orthorhombic CaSn2Se4 (#63)
functional: r2SCAN+rVV10
imaginary part of the dielectric constant due to interband transitions at 3 eV: 12
imaginary part of the dielectric constant due to interband transitions at 5 eV: 12

FePdSi (P4/nmm)
functional: DFT-r2SCAN
imaginary part of the dielectric constant due to interband transitions at 3 eV: 14
imaginary part of the dielectric constant due to interband transitions at 5 eV: 9.3

orthorhombic BaPt3Ga5 (#63)
functional: DFT-r2SCAN
imaginary part of the dielectric constant due to interband transitions at 3 eV: 9.8
imaginary part of the dielectric constant due to interband transitions at 5 eV: 6.1

rhombohedral ordered ThSb0.8As0.2 (#166)
functional: r2SCAN+rVV10
imaginary part of the dielectric constant due to interband transitions at 3 eV: 13
imaginary part of the dielectric constant due to interband transitions at 5 eV: 6.7

orthorhombic Pd3Se (#63)
functional: DFT-r2SCAN
imaginary part of the dielectric constant due to interband transitions at 0.5 eV: 84
imaginary part of the dielectric constant due to interband transitions at 0.75 eV: 47
imaginary part of the dielectric constant due to interband transitions at 1 eV: 39
imaginary part of the dielectric constant due to interband transitions at 1.25 eV: 30
imaginary part of the dielectric constant due to interband transitions at 1.5 eV: 22
imaginary part of the dielectric constant due to interband transitions at 2 eV: 20

monoclinic La4SnPSe2 (#10)
functional: r2SCAN+rVV10
imaginary part of the dielectric constant due to interband transitions at 3 eV: 7.8
imaginary part of the dielectric constant due to interband transitions at 5 eV: 7.6

orthorhombic BaCu2As4 (#70)
functional: DFT-r2SCAN
imaginary part of the dielectric constant due to interband transitions at 3 eV: 12
imaginary part of the dielectric constant due to interband transitions at 5 eV: 8.4

SrAu4 (I4/mmm)
functional: DFT-r2SCAN
imaginary part of the dielectric constant due to interband transitions at 0.5 eV: 29
imaginary part of the dielectric constant due to interband transitions at 0.75 eV: 31
imaginary part of the dielectric constant due to interband transitions at 1 eV: 30
imaginary part of the dielectric constant due to interband transitions at 1.25 eV: 29
imaginary part of the dielectric constant due to interband transitions at 1.5 eV: 16
imaginary part of the dielectric constant due to interband transitions at 2 eV: 17

cubic LaSc3Co (#221)
functional: DFT-r2SCAN
imaginary part of the dielectric constant due to interband transitions at 3 eV: 12
imaginary part of the dielectric constant due to interband transitions at 5 eV: 5.2

tetragonal La5AuGa4 (#123)
functional: DFT-r2SCAN
imaginary part of the dielectric constant due to interband transitions at 0.5 eV: 55
imaginary part of the dielectric constant due to interband transitions at 0.75 eV: 40
imaginary part of the dielectric constant due to interband transitions at 1 eV: 46
imaginary part of the dielectric constant due to interband transitions at 1.25 eV: 46
imaginary part of the dielectric constant due to interband transitions at 1.5 eV: 34
imaginary part of the dielectric constant due to interband transitions at 2 eV: 22

orthorhombic La3Ir3Si7 (#38)
functional: DFT-r2SCAN
imaginary part of the dielectric constant due to interband transitions at 0.5 eV: 56
imaginary part of the dielectric constant due to interband transitions at 0.75 eV: 42
imaginary part of the dielectric constant due to interband transitions at 1 eV: 34
imaginary part of the dielectric constant due to interband transitions at 1.25 eV: 28
imaginary part of the dielectric constant due to interband transitions at 1.5 eV: 26
imaginary part of the dielectric constant due to interband transitions at 2 eV: 17

orthorhombic BiZrO4 (#65)
functional: DFT-r2SCAN
imaginary part of the dielectric constant due to interband transitions at 0.5 eV: 0.00
imaginary part of the dielectric constant due to interband transitions at 0.75 eV: 0.00
imaginary part of the dielectric constant due to interband transitions at 1 eV: 0.00
imaginary part of the dielectric constant due to interband transitions at 1.25 eV: 0.00
imaginary part of the dielectric constant due to interband transitions at 1.5 eV: 0.00
imaginary part of the dielectric constant due to interband transitions at 2 eV: 0.02

monoclinic Nb2PtS6 (#12)
functional: r2SCAN+rVV10
imaginary part of the dielectric constant due to interband transitions at 0.5 eV: 3.5
imaginary part of the dielectric constant due to interband transitions at 0.75 eV: 3.5
imaginary part of the dielectric constant due to interband transitions at 1 eV: 2.1
imaginary part of the dielectric constant due to interband transitions at 1.25 eV: 2.6
imaginary part of the dielectric constant due to interband transitions at 1.5 eV: 4.4
imaginary part of the dielectric constant due to interband transitions at 2 eV: 5.5

monoclinic Pd4Pt2Sn (#12)
functional: DFT-r2SCAN
imaginary part of the dielectric constant due to interband transitions at 3 eV: 11
imaginary part of the dielectric constant due to interband transitions at 5 eV: 5.7

monoclinic Sr5Au5Zn2 (#12)
functional: DFT-r2SCAN
imaginary part of the dielectric constant due to interband transitions at 3 eV: 4.9
imaginary part of the dielectric constant due to interband transitions at 5 eV: 4.2

orthorhombic LaAg2Al5 (#71)
functional: DFT-r2SCAN
imaginary part of the dielectric constant due to interband transitions at 0.5 eV: 44
imaginary part of the dielectric constant due to interband transitions at 0.75 eV: 41
imaginary part of the dielectric constant due to interband transitions at 1 eV: 40
imaginary part of the dielectric constant due to interband transitions at 1.25 eV: 32
imaginary part of the dielectric constant due to interband transitions at 1.5 eV: 33
imaginary part of the dielectric constant due to interband transitions at 2 eV: 34

monoclinic Y6BiAs2Te3 (#12)
functional: r2SCAN+rVV10
imaginary part of the dielectric constant due to interband transitions at 3 eV: 7.6
imaginary part of the dielectric constant due to interband transitions at 5 eV: 10

orthorhombic Ca3LaS4 (#65)
functional: DFT-r2SCAN
imaginary part of the dielectric constant due to interband transitions at 3 eV: 0.26
imaginary part of the dielectric constant due to interband transitions at 5 eV: 4.2

monoclinic CaGa4 (#12)
functional: DFT-r2SCAN
imaginary part of the dielectric constant due to interband transitions at 0.5 eV: 93
imaginary part of the dielectric constant due to interband transitions at 0.75 eV: 69
imaginary part of the dielectric constant due to interband transitions at 1 eV: 35
imaginary part of the dielectric constant due to interband transitions at 1.25 eV: 28
imaginary part of the dielectric constant due to interband transitions at 1.5 eV: 30
imaginary part of the dielectric constant due to interband transitions at 2 eV: 29

Ti2Ir5Pt (Pbam)
functional: DFT-r2SCAN
imaginary part of the dielectric constant due to interband transitions at 3 eV: 41
imaginary part of the dielectric constant due to interband transitions at 5 eV: 8.0

orthorhombic V7Al (#65)
functional: DFT-r2SCAN
imaginary part of the dielectric constant due to interband transitions at 0.5 eV: 111
imaginary part of the dielectric constant due to interband transitions at 0.75 eV: 70
imaginary part of the dielectric constant due to interband transitions at 1 eV: 60
imaginary part of the dielectric constant due to interband transitions at 1.25 eV: 42
imaginary part of the dielectric constant due to interband transitions at 1.5 eV: 32
imaginary part of the dielectric constant due to interband transitions at 2 eV: 22

Ca3AgGa (Cmcm)
functional: DFT-r2SCAN
imaginary part of the dielectric constant due to interband transitions at 0.5 eV: 78
imaginary part of the dielectric constant due to interband transitions at 0.75 eV: 37
imaginary part of the dielectric constant due to interband transitions at 1 eV: 24
imaginary part of the dielectric constant due to interband transitions at 1.25 eV: 19
imaginary part of the dielectric constant due to interband transitions at 1.5 eV: 13
imaginary part of the dielectric constant due to interband transitions at 2 eV: 6.0

orthorhombic LaRhSi2 (#62)
functional: DFT-r2SCAN
imaginary part of the dielectric constant due to interband transitions at 0.5 eV: 42
imaginary part of the dielectric constant due to interband transitions at 0.75 eV: 38
imaginary part of the dielectric constant due to interband transitions at 1 eV: 48
imaginary part of the dielectric constant due to interband transitions at 1.25 eV: 34
imaginary part of the dielectric constant due to interband transitions at 1.5 eV: 24
imaginary part of the dielectric constant due to interband transitions at 2 eV: 15

orthorhombic Zr3NiO (#63)
functional: DFT-r2SCAN
imaginary part of the dielectric constant due to interband transitions at 3 eV: 14
imaginary part of the dielectric constant due to interband transitions at 5 eV: 8.8

CrFeB (Ima2)
functional: DFT-r2SCAN
imaginary part of the dielectric constant due to interband transitions at 3 eV: 18
imaginary part of the dielectric constant due to interband transitions at 5 eV: 13

monoclinic ordered Hf0.75Ti0.25Si (#6)
functional: DFT-r2SCAN
imaginary part of the dielectric constant due to interband transitions at 3 eV: 14
imaginary part of the dielectric constant due to interband transitions at 5 eV: 13

tetragonal Rh4CuIn3 (#123)
functional: DFT-r2SCAN
imaginary part of the dielectric constant due to interband transitions at 3 eV: 11
imaginary part of the dielectric constant due to interband transitions at 5 eV: 6.1

orthorhombic TlPbIrO4 (#74)
functional: DFT-r2SCAN
imaginary part of the dielectric constant due to interband transitions at 3 eV: 3.2
imaginary part of the dielectric constant due to interband transitions at 5 eV: 4.6

hcp Pd
functional: DFT-r2SCAN
imaginary part of the dielectric constant due to interband transitions at 0.5 eV: 77
imaginary part of the dielectric constant due to interband transitions at 0.75 eV: 51
imaginary part of the dielectric constant due to interband transitions at 1 eV: 38
imaginary part of the dielectric constant due to interband transitions at 1.25 eV: 30
imaginary part of the dielectric constant due to interband transitions at 1.5 eV: 24
imaginary part of the dielectric constant due to interband transitions at 2 eV: 19

orthorhombic SrY5Zn6 (#65)
functional: DFT-r2SCAN
imaginary part of the dielectric constant due to interband transitions at 3 eV: 13
imaginary part of the dielectric constant due to interband transitions at 5 eV: 4.6

cubic ScRuIn3 (#221)
functional: DFT-r2SCAN
imaginary part of the dielectric constant due to interband transitions at 3 eV: 18
imaginary part of the dielectric constant due to interband transitions at 5 eV: 10

hexagonal MnCuGa (#194)
functional: DFT-r2SCAN
imaginary part of the dielectric constant due to interband transitions at 3 eV: 21
imaginary part of the dielectric constant due to interband transitions at 5 eV: 8.1